Calculated properties

## LaMgAl4 in F-43m
r²SCAN results
γ (most stable face and termination): 0.78 J/m^2

## Zr6C2N in P-3m1
r²SCAN results
γ (most stable face and termination): 1.92 J/m^2
work function of the most stable termination of the lowest-energy surface: 4.45 eV

## CsKHf4Sb4ON in P4/mmm
r²SCAN results
γ (most stable face and termination): 0.17 J/m^2

## Sr2Zn3 in Immm
r²SCAN results
γ (most stable face and termination): 0.35 J/m^2
work function of the most stable termination of the lowest-energy surface: 2.48 eV

## BaFeNiCuGe2 in P-6m2
r²SCAN results
γ (most stable face and termination): 0.89 J/m^2
work function of the most stable termination of the lowest-energy surface: 2.32 eV

## CaNbBO in Cmcm
r²SCAN results
γ (most stable face and termination): 0.71 J/m^2

## Heusler ScNi2Sn
r2SCAN+rVV10 results
γ (most stable face and termination): 1.56 J/m^2